DFT results

* Ti3Co on amorphous SiO2: r2SCAN (remark: a learned potential made the glass) effective work function 3.663 eV, vacuum WF of the gate electrode with the dielectric removed 3.442 eV, work per unit area to separate the interface without relaxation 2.946 J/m2